- amorphous Si58Ca23B12Al7 oxide: r²SCAN (remark: a learned potential made the glass) static dielectric constant ε0 5.960
- amorphous As32Se43Te25: r²SCAN (remark: a learned potential made the glass) static dielectric constant ε0 21.091
- amorphous Hf₀.₆Sc₀.₃Al₀.₁OxNy (N/(N+O) = 0.31): r²SCAN (remark: a learned potential made the glass) static dielectric constant ε0 20.836
- amorphous Zr60Ti40 oxide: r²SCAN (remark: a learned potential made the glass) static dielectric constant ε0 24.8
- amorphous Si56Al38Ca6 oxide: r²SCAN (remark: a learned potential made the glass) static dielectric constant ε0 5.44
- amorphous Al₀.₄₆Ti₀.₂₄Mg₀.₁₅Si₀.₁₅O₁.₆₂: r²SCAN (remark: a learned potential made the glass) static dielectric constant ε0 10.766
- amorphous Si₀.₆₃Ca₀.₃₇OxNy (N/(N+O) = 0.4): r²SCAN (remark: a learned potential made the glass) static dielectric constant ε0 9.677
- amorphous Sn₀.₅₃Zn₀.₂₂Si₀.₁₅In₀.₁O₁.₇₃: r²SCAN (remark: a learned potential made the glass) static dielectric constant ε0 12.522
- amorphous Zn₀.₃₄In₀.₃Zr₀.₂₅Ga₀.₁₁O₁.₄₅₅: r²SCAN (remark: a learned potential made the glass) static dielectric constant ε0 17.138